formula	symmetry	method	remark	result
FeO6RuSb2	C2/m, monoclinic	GGA-PBEsol	another spin order may be lower	total magnetization 4.23 μB per formula unit
CuAlO(AsO4)	Pnma	r2SCAN+U	-	net magnetic moment 0.00 μB/formula unit